First-principles data

Crystal	Space group	Case	Method	Remark	Maximum zone-center phonon frequency (no LO-TO splitting) [cm^-1]
CoNbO3	R-3	-	PBEsol	not the ground state; without LO-TO splitting	555
Ba2Ge6PdPt	#38	-	MACE-MPA-0 (machine-learned potential)	without LO-TO splitting	198
AlAs3Ga3P	#38	(001) in-plane biaxial strain of +1.5%, no out-of-plane cell relaxation	r2SCAN	without LO-TO splitting	367
Au2Zn	#139	-	HSE06	without LO-TO splitting	168